Simulation summary

We ran r²SCAN on Y2ScPdO (space group P4/mmm) and found that its N(E_F) is 0.57 per eV per atom.
When HfZr3Pd4 (space group Pm) is calculated with r²SCAN, the N(E_F) is 0.76 per eV per atom.
When TiAgB (space group R-3m) is calculated with r²SCAN, the N(E_F) is 0.45 per eV per atom.
We ran r²SCAN on ZrGa3 (space group I4/mmm) and found that its N(E_F) is 0.26 per eV per atom.
We ran r²SCAN on Ba2Pd6InP (space group R-3m) and found that its N(E_F) is 0.13 per eV per atom.
When Y3Mg2Ir2PdZn (space group Amm2) is calculated with r²SCAN, the N(E_F) is 0.68 per eV per atom.
When La2ScRh3Ge4 (space group P-4m2) is calculated with r²SCAN, the N(E_F) is 0.55 per eV per atom.
When BaAgIn2 (space group R3m) is calculated with r²SCAN, the N(E_F) is 0.43 per eV per atom.
When Sr6Cr9O2S22 (space group R-3) is calculated with r²SCAN, the N(E_F) is 0.54 per eV per atom.
We ran r²SCAN on Ti4Co4Si7 (space group I4/mmm) and found that its N(E_F) is 0.42 per eV per atom.
When ZnNi2O3(O2) (space group Pmmn) is calculated with r2SCAN+U+rVV10, the N(E_F) is 0.14 per eV per atom.
We ran r2SCAN+rVV10 on Ba3Pd4Bi2 (space group C2/m) and found that its N(E_F) is 0.21 per eV per atom.